Simulation summary

| Formula | Space group | Method | Heat of formation [eV/atom] |
|---|---|---|---|
| O40S8SiSn7 | P-1 | r2SCANh | -1.6 |
| CaCoPd2Ga4 intermetallic | R-3m | PBEsol | -0.5 |
| TiMnFe2 intermetallic | P4/mmm | r2SCAN | 0.0 |
| Hg3SSe2 | Cc | r2SCAN+D3(BJ)-ATM | -0.2 |